DFT results

Calculations on electrons in SrB2S4 in R-3 with r²SCAN + SOC yield a Seebeck coefficient (1e+18 cm⁻³ doping, 600 K) of -745 μV/K, a Seebeck coefficient (1e+19 cm⁻³ doping, 600 K) of -546 μV/K, a Seebeck coefficient (1e+20 cm⁻³ doping, 600 K) of -348 μV/K and a Seebeck coefficient (1e+21 cm⁻³ doping, 600 K) of -153 μV/K.